Crystal & Symmetry & Functional & Magnetization M [μB/atom] \\
\hline
Ti3Sn11O7 & P1 & DFT (r2SCAN) & 0.0 \\